Computed values

According to HSE06, Tm2Sr3S6 (space group R-3c) has a formation energy of -2.28 eV/atom.
At the PBEsol level, TaSiC2 (space group P3m1) shows a K0 of 208 GPa.